First-principles data

According to r²SCAN, Sr6RhAu2 [P21/c] has an intraband plasma frequency of 1.82 eV, a √⟨v_F²⟩ of 2.93 ×10⁵ m/s, an interconnect figure of merit ρλ of 48.1 ×10⁻¹⁶ Ω m², a plasma frequency along the direction where it is lowest of 1.45 eV, a maximum plasma frequency of 1.99 eV and a ρλ product along the best axis of 40.2 ×10⁻¹⁶ Ω m².
According to r²SCAN, TaPd5 [Cmmm] has an intraband plasma frequency of 3.88 eV, a √⟨v_F²⟩ of 4.23 ×10⁵ m/s, an interconnect figure of merit ρλ of 16.2 ×10⁻¹⁶ Ω m², a plasma frequency along the direction where it is lowest of 2.99 eV, a maximum plasma frequency of 4.27 eV and a ρλ product along the best axis of 13.6 ×10⁻¹⁶ Ω m².
At the r²SCAN level, NpAl3 [No. 221] shows an intraband plasma frequency of 3.63 eV, a √⟨v_F²⟩ of 4.49 ×10⁵ m/s and an interconnect figure of merit ρλ of 17.7 ×10⁻¹⁶ Ω m².
According to r²SCAN, Ca2InGe [No. 38] has an intraband plasma frequency of 2.60 eV, a √⟨v_F²⟩ of 5.66 ×10⁵ m/s, an interconnect figure of merit ρλ of 42.4 ×10⁻¹⁶ Ω m², a plasma frequency along the direction where it is lowest of 1.16 eV, a maximum plasma frequency of 4.09 eV and a ρλ product along the best axis of 17.5 ×10⁻¹⁶ Ω m².
According to r²SCAN, Mg4PdAgAu2 [No. 166] has an intraband plasma frequency of 6.95 eV, a √⟨v_F²⟩ of 11.2 ×10⁵ m/s, an interconnect figure of merit ρλ of 12.0 ×10⁻¹⁶ Ω m², a plasma frequency along the direction where it is lowest of 5.97 eV, a maximum plasma frequency of 7.39 eV and a ρλ product along the best axis of 10.8 ×10⁻¹⁶ Ω m².
At the r²SCAN level, CoRh4Zn2Ge [No. 123] shows an intraband plasma frequency of 4.02 eV, a √⟨v_F²⟩ of 5.81 ×10⁵ m/s, an interconnect figure of merit ρλ of 21.1 ×10⁻¹⁶ Ω m², a plasma frequency along the direction where it is lowest of 3.83 eV, a maximum plasma frequency of 4.10 eV and a ρλ product along the best axis of 19.0 ×10⁻¹⁶ Ω m².
According to r²SCAN, Y3Mg3Pd2Zn [No. 189] has an intraband plasma frequency of 3.94 eV, a √⟨v_F²⟩ of 4.21 ×10⁵ m/s, an interconnect figure of merit ρλ of 14.5 ×10⁻¹⁶ Ω m², a plasma frequency along the direction where it is lowest of 2.89 eV, a maximum plasma frequency of 5.47 eV and a ρλ product along the best axis of 7.82 ×10⁻¹⁶ Ω m².
According to r²SCAN+rVV10, Y3SbP [No. 62] has an intraband plasma frequency of 1.74 eV, a √⟨v_F²⟩ of 2.32 ×10⁵ m/s, an interconnect figure of merit ρλ of 40.0 ×10⁻¹⁶ Ω m², a plasma frequency along the direction where it is lowest of 1.23 eV, a maximum plasma frequency of 2.18 eV and a ρλ product along the best axis of 28.4 ×10⁻¹⁶ Ω m².
According to r²SCAN, RhZnAl3 [No. 14] has an intraband plasma frequency of 0.55 eV, a √⟨v_F²⟩ of 2.81 ×10⁵ m/s, an interconnect figure of merit ρλ of 497 ×10⁻¹⁶ Ω m², a plasma frequency along the direction where it is lowest of 0.26 eV, a maximum plasma frequency of 0.78 eV and a ρλ product along the best axis of 269 ×10⁻¹⁶ Ω m².
According to r²SCAN, Yb2Au [No. 62] has an intraband plasma frequency of 2.29 eV, a √⟨v_F²⟩ of 2.36 ×10⁵ m/s, an interconnect figure of merit ρλ of 24.7 ×10⁻¹⁶ Ω m², a plasma frequency along the direction where it is lowest of 1.85 eV, a maximum plasma frequency of 2.63 eV and a ρλ product along the best axis of 20.0 ×10⁻¹⁶ Ω m².
According to r²SCAN+rVV10, Tl2Cu2MnTe4 [No. 12] has an intraband plasma frequency of 2.84 eV, a √⟨v_F²⟩ of 4.24 ×10⁵ m/s, an interconnect figure of merit ρλ of 28.6 ×10⁻¹⁶ Ω m², a plasma frequency along the direction where it is lowest of 1.98 eV, a maximum plasma frequency of 3.64 eV and a ρλ product along the best axis of 18.6 ×10⁻¹⁶ Ω m².
According to r²SCAN, Ti2AgGa3 [No. 44] has an intraband plasma frequency of 2.21 eV, a √⟨v_F²⟩ of 2.96 ×10⁵ m/s, an interconnect figure of merit ρλ of 32.5 ×10⁻¹⁶ Ω m², a plasma frequency along the direction where it is lowest of 1.71 eV, a maximum plasma frequency of 2.90 eV and a ρλ product along the best axis of 19.2 ×10⁻¹⁶ Ω m².
At the r²SCAN level, Sc2Ta3C4 [No. 12] shows an intraband plasma frequency of 3.61 eV, a √⟨v_F²⟩ of 4.47 ×10⁵ m/s, an interconnect figure of merit ρλ of 18.1 ×10⁻¹⁶ Ω m², a plasma frequency along the direction where it is lowest of 2.93 eV, a maximum plasma frequency of 4.10 eV and a ρλ product along the best axis of 14.6 ×10⁻¹⁶ Ω m².
According to r²SCAN+rVV10, Ba2InBi2 [No. 36] has an intraband plasma frequency of 1.84 eV, a √⟨v_F²⟩ of 3.81 ×10⁵ m/s, an interconnect figure of merit ρλ of 58.9 ×10⁻¹⁶ Ω m², a plasma frequency along the direction where it is lowest of 1.17 eV, a maximum plasma frequency of 2.21 eV and a ρλ product along the best axis of 43.8 ×10⁻¹⁶ Ω m².
At the r²SCAN level, Hf3Zr2Pt2 [No. 12] shows an intraband plasma frequency of 2.77 eV, a √⟨v_F²⟩ of 2.91 ×10⁵ m/s, an interconnect figure of merit ρλ of 19.9 ×10⁻¹⁶ Ω m², a plasma frequency along the direction where it is lowest of 2.23 eV, a maximum plasma frequency of 3.37 eV and a ρλ product along the best axis of 13.8 ×10⁻¹⁶ Ω m².
According to r²SCAN, Sr2Ni4SnSb3 [No. 115] has an intraband plasma frequency of 4.27 eV, a √⟨v_F²⟩ of 5.18 ×10⁵ m/s, an interconnect figure of merit ρλ of 14.4 ×10⁻¹⁶ Ω m², a plasma frequency along the direction where it is lowest of 3.07 eV, a maximum plasma frequency of 4.75 eV and a ρλ product along the best axis of 11.8 ×10⁻¹⁶ Ω m².